Calculated properties

Ge3As2Se3 in P2 / r2SCAN+rVV10 / unit cell volume: 1237 Å³ / number of atoms in the cell: 48 / volume per atom: 25.78 Å³
Mo2S3 in P21/m / r2SCAN meta-GGA / unit cell volume: 167.5 Å³ / number of formula units Z: 2
S in P42/mnm / DFT-LDA (remark: doubtful: the k-mesh, or the interpolation on it, may be too coarse) / conventional cell volume (4 atoms): 81.57 Å³ / volume per atom: 20.39 Å³
Zn3S2Se in P63mc / PBEsol+D3(BJ) / unit cell volume (12 atoms): 236.2 Å³
Tl2SnCl6 in Fm-3m / GGA-PBE / volume of the unit cell (Z = 4): 1085 Å³
SbBr3 in P-1 / rVV10 / unit cell volume (8 atoms): 273.7 Å³
ZrCuSn2 in P4/nmm / PET-OMat-S (machine-learned potential) / volume of the conventional unit cell: 163.0 Å³ / number of formula units Z: 2 / volume per atom: 20.38 Å³
Na3Sc3USe8 in R-3m / r2SCAN+rVV10 / unit cell volume (hexagonal axes, 45 atoms): 1107 Å³
bcc Sn in Im-3m / GFN1-xTB (tight binding) / unit-cell volume (2 atoms): 39.15 Å³ / volume per atom: 19.58 Å³
CsCrV2O7 in P2/c / r2SCAN+U / unit-cell volume (Z = 2): 293.3 Å³
Ag2ScInS4 in R-3m / r2SCAN meta-GGA / unit-cell volume (hexagonal axes): 471.8 Å³ / number of atoms in the cell: 24 / volume per atom: 19.66 Å³
hexagonal CdS / OFR2 / unit cell volume: 99.56 Å³ / number of atoms in the cell: 4
AgCu4Al3 in P3m1 / r2SCAN meta-GGA / volume of the conventional unit cell (Z = 1): 110.1 Å³
RuNi3Al4 in Im-3m / HSE06 hybrid DFT / unit cell volume (16 atoms): 194.0 Å³
BiSc6Se5 in C2/m / r2SCAN meta-GGA / cell volume V (24 atoms): 514.8 Å³
SrZn2 in Imma / r2SCAN meta-GGA / volume of the unit cell: 280.9 Å³ / number of atoms in the cell: 12
Ca3ZnAl2Si3 in P-62m / r2SCAN meta-GGA / volume of the conventional unit cell: 198.6 Å³ / number of formula units Z: 1
GaInAsSb in C2/m / PET-OMat-S (machine-learned potential) / cell volume V: 190.0 Å³ / number of atoms in the cell: 8
InGaO3 in Cm / GGA-PBEsol / volume of the conventional unit cell (Z = 4): 239.2 Å³ / volume per atom: 11.96 Å³
In2YAlN4 in Pm / PET-OMat-S (machine-learned potential) / volume of the conventional unit cell (Z = 1): 121.2 Å³ / volume per atom: 15.15 Å³
RbAlIn2Cl6 in R3 / HSE06 hybrid DFT / volume of the conventional unit cell (hexagonal axes, 30 atoms): 938.9 Å³
RhTe in P63/mmc / MACE-MPA-0 (machine-learned potential) / cell volume V (Z = 2): 82.42 Å³ / volume per atom: 20.61 Å³
CuAu3Ga2Al2Te8 in P2 / r2SCAN meta-GGA / unit cell volume: 469.1 Å³ / number of atoms in the cell: 16
Ho4CoGa12 in Im-3m / GGA-PBE / unit cell volume (34 atoms): 625.9 Å³
FeV2NbO8 in C2/m / PET-OMat-S (machine-learned potential) (remark: not the ground state) / unit cell volume (Z = 2): 263.0 Å³ / volume per atom: 10.96 Å³
antifluorite Mg2Pb / GGA-PBEsol / unit cell volume: 318.8 Å³ / number of formula units Z: 4
NbRuCoAl in P4mm / GGA-PBE / volume of the unit cell: 56.47 Å³ / number of formula units Z: 1 / volume per atom: 14.12 Å³
Ba4FeNbO8 in P21/c / r2SCAN+U / cell volume (Z = 4): 944.7 Å³
HfGe2N4 in I-42d / PET-MAD-S 1.6 (machine-learned potential) / cell volume V: 329.7 Å³ / number of formula units Z: 4
Ga5As5H5I2BrCl2 in P3m1 / HSE06+D3 / volume of the unit cell: 443.0 Å³ / number of formula units Z: 1
Hf2CSn MAX phase in P63/mmc / DFT-LDA / cell volume (8 atoms): 132.7 Å³
Fe4Al3Si in C2/m / r2SCAN meta-GGA / unit cell volume (Z = 2): 186.6 Å³ / volume per atom: 11.66 Å³